{"formula": "RbCd(NO2)3", "sg": "R3", "xc": "r²SCAN", "high-frequency edge of the phonon DOS [1/cm]": 1398, "highest Γ-point LO phonon wavenumber [1/cm]": 1398, "centroid of the phonon DOS [1/cm]": 443, "Debye temperature θD from the average phonon frequency [K]": 851, "largest phonon DOS gap [1/cm]": 444, "zero-point vibrational energy [meV/atom]": 82.5}
{"formula": "ZrIr₃B₄", "sg": "P6₃/m", "xc": "r²SCAN", "reflectance (λ = 450 nm) [%]": 46, "reflectance (λ = 550 nm) [%]": 49, "reflectance (λ = 633 nm) [%]": 49, "reflectance (λ = 650 nm) [%]": 49}
{"formula": "CaIrIn₄", "sg": "Pmma", "xc": "r2SCAN+SOC", "remark": "The undoped crystal's own electrons and holes change the coefficient by 10 μV/K or more up to 10²¹ per cm³ at 300 K, up to 10²¹ at 600 K and up to 10²¹ at 900 K, and the second set's often at heavier doping and lower temperature too. Those values, of which some even have their sign reversed, hang on the overlap, and on giving electrons and holes the same relaxation time. HSE06 gives these bands no gap", "a-axis electrical conductivity per relaxation time σ/τ of the undoped material at 300 K [×10¹⁸ per Ω m s]": 140, "a-axis electrical conductivity per relaxation time σ/τ of the undoped material at 600 K [×10¹⁸ per Ω m s]": 140, "a-axis electrical conductivity per relaxation time σ/τ of the undoped material at 900 K [×10¹⁸ per Ω m s]": 140, "undoped electrical conductivity over relaxation time along the b axis at 300 K [×10¹⁸ per Ω m s]": 350, "undoped electrical conductivity over relaxation time along the b axis at 600 K [×10¹⁸ per Ω m s]": 350, "undoped electrical conductivity over relaxation time along the b axis at 900 K [×10¹⁸ per Ω m s]": 340}
{"formula": "Sr₂PtCu", "sg": "R3m", "xc": "optB86b-vdW", "mean atomic volume [Å3/atom]": 31.2}
{"formula": "BaTcO4", "sg": "I41/a", "xc": "r²SCAN", "Néel transition temperature [K]": 3.8, "magnetic transition temperature from mean-field theory (MFT) [K]": 6.1, "θCW [K]": -5.0, "magnon bandwidth [meV]": 6.7, "maximum magnon velocity [km s⁻¹]": 2.0, "minimum spin-wave velocity [km s⁻¹]": 0.81}
{"formula": "Ca₆PdPt₂", "sg": "Immm", "xc": "r²SCAN", "mean Bader effective charge QB of Ca [e]": 1.26, "mean Bader effective charge QB of Pd [e]": -2.38, "mean Bader effective charge QB of Pt [e]": -2.60}
{"formula": "MnGa₃", "sg": "P4₂/mnm", "case": "(100) surface plane, terminated by a half layer of Ga over Mn", "xc": "r²SCAN", "E_vac − EF [eV]": 4.17}
{"formula": "Hg2OsF8", "sg": "P-1", "xc": "r²SCAN", "total magnetic moment per atom [μB per atom]": 0.00}
{"formula": "Cs₃Ta(O₂)₄", "sg": "I4̄2m", "xc": "HSE06", "calculated band gap [eV]": 5.42}
{"formula": "La₂Ni₃GaSi₄", "sg": "P4̄m2", "xc": "r²SCAN", "average interband ε₂ between 800 and 2500 nm": 24}
{"formula": "CTe2", "sg": "Pbcn", "case": "+2.4% biaxial strain in the (001) plane", "xc": "HSE06+D3", "longest Te–X distance (X = first-shell neighbor) [Å]": 1.895}
{"formula": "Ba₂YTaO₆", "sg": "C2/m", "xc": "r²SCAN", "5p orbital population per Ba atom (occupied states)": 5.9, "occupied Ba 5p band centre relative to the VBM [eV]": -10.63, "4d orbital population per Y atom (occupied states)": 1.3, "occupied Y 4d band centre relative to the VBM [eV]": -2.32, "5d orbital population per Ta atom (occupied states)": 2.4, "occupied Ta 5d band centre relative to the VBM [eV]": -3.10}
{"formula": "Th₅Sn₃", "sg": "P6₃/mcm", "xc": "r²SCAN", "remark": "metallic, and in good metals electrons carry most of the heat", "bulk modulus divided by modulus of rigidity": 2.00, "compressional wave velocity [km s⁻¹]": 3.55, "transverse sound velocity [km s⁻¹]": 1.95, "mean sound velocity vm [km s⁻¹]": 2.17, "characteristic Debye temperature Θ [K]": 205, "κ_min [W/(m K)]": 0.42}
{"formula": "Zr5Ru4Cu", "sg": "P4/mmm", "xc": "PET-OMAD-S (machine-learned potential)", "mean atomic volume [Å3/atom]": 16.9}
{"formula": "Na₂CaCdF₆", "sg": "P2₁/c", "xc": "r²SCAN", "electron DOS effective mass [mₑ]": 0.60, "Nc at 300 K [cm^-3]": 1.2e+19, "energy separation to the next conduction band [eV]": 1.52, "mh [mₑ]": 5.9, "m*_DOS,h [mₑ]": 9.7, "300 K effective density of valence-band states NV [cm^-3]": 7.5e+20}
{"formula": "Ac₃MnGa₂O₉", "sg": "C2/m", "xc": "r2SCAN+U", "ΔE_hull [meV/atom]": 19, "mass per unit volume [g/cm³]": 9.09, "energy of formation including the spin-orbit interaction [eV per atom]": -3.016}
{"formula": "K2NaMnCl6", "sg": "I4/m", "xc": "HSE06", "max. abs. magnetic moment per Mn atom (within atomic spheres) [μB]": 3.73}
{"formula": "In₂NP", "sg": "P3m1", "case": "biaxially strained by +1.5% in the (0001) plane", "xc": "LAK", "strain energy per atom [meV/atom]": 3.990, "mean in-plane stress σ∥ (positive = tensile) [GPa]": 2.194}
{"formula": "Ti₂AgSn", "sg": "P4/mmm", "xc": "r²SCAN", "unscreened Drude plasma frequency ħω_p [eV]": 3.04, "lowest of the three principal unscreened plasma energies [eV]": 1.37, "first (lowest) plasmon energy [eV]": 14.37, "total solar absorptance of an opaque surface [%]": 47, "visible transmittance T_vis at a film thickness of 10 nm [%]": 26, "hyperbolic window width [eV]": 0.00}
{"formula": "ZrMoO₄", "sg": "I4₁/amd", "xc": "r2SCAN+U", "Js [T]": 0.37}
{"formula": "BaMg₂Sb₂O₈", "sg": "R3̄", "case": "lattice fixed to that of BaMg₂As₂O₈", "xc": "WC", "calculated smallest direct gap [eV]": 2.454}
{"formula": "rutile SnO₂", "case": "biaxially strained by +1% in the (100) plane", "xc": "r²SCAN", "lowest optical phonon frequency at Γ (imaginary shown as negative) [1/cm]": 125.8}
{"formula": "KScS2", "sg": "R-3m", "case": "electrons", "xc": "r2SCAN+SOC", "Seebeck coefficient (1e+18 cm⁻³ doping, 300 K) [μV/K]": -580, "Seebeck coefficient (1e+19 cm⁻³ doping, 300 K) [μV/K]": -382, "Seebeck coefficient (1e+20 cm⁻³ doping, 300 K) [μV/K]": -194, "Seebeck coefficient (1e+21 cm⁻³ doping, 300 K) [μV/K]": -61}
{"formula": "KNa₂P₃O₉", "sg": "P1̄", "case": "N replacing O, Wyckoff position 2i (0.15, 0.87, 0.35), at the chemical potential limit that most favours the defect", "xc": "r2SCAN with HSE06 band edges", "formation energy in the 0 charge state with the Fermi level at the valence band maximum [eV]": 1.99, "formation energy in the -1 charge state with the Fermi level at the valence band maximum [eV]": 4.57}
{"formula": "LuNiO3", "sg": "P21/c", "xc": "r2SCAN+U", "Js [T]": 0.23}
{"formula": "Sb₂Te₃", "case": "S replacing Te (3-fold site) in a sheet, 1-in-36 replacement", "xc": "LDA", "E_vac − E_VBM [eV]": 5.18}
{"formula": "β-HfMo₂O₈", "xc": "r2SCAN+SOC", "hole-band spin splitting [meV]": 0.00, "valence-band spin-splitting strength αv [eV Å]": 0.00, "spin-orbit-induced spin splitting in the conduction band [meV]": 0.00, "linear spin-splitting coefficient of the conduction band [eV Å]": 0.00}
{"formula": "Ba₂FeScAsO₃", "sg": "P4/nmm", "xc": "r2SCAN shifted to the HSE06 gap", "no(589 nm)": 3.42, "nc(589 nm)": 2.57}
{"formula": "Li₂TaNbO₆", "sg": "Amm2", "case": "biaxially strained by +1% in the (001) plane", "xc": "HSE06+BSE", "exciton binding energy (lowest direct state) [eV]": 1.633, "lowest bright exciton energy [eV]": 3.815, "BSE refractive index at 589 nm": 1.959}
{"formula": "CoPtGe", "sg": "P2₁/m", "xc": "r²SCAN", "ρλ along the worst axis [×10⁻¹⁶ Ω m²]": 18.2, "spin polarization of the current [%]": 63}
{"formula": "Dy2B4O9", "sg": "P-1", "xc": "r²SCAN", "energy separation to the next conduction band [eV]": 0.11, "mh [mₑ]": 6.6, "m*_DOS,h [mₑ]": 8.2, "300 K effective density of valence-band states NV [cm^-3]": 5.9e+20}
{"formula": "Ba2Mg3AgGe4", "sg": "P-4m2", "xc": "r²SCAN", "g(EF) [per eV per atom]": 0.38}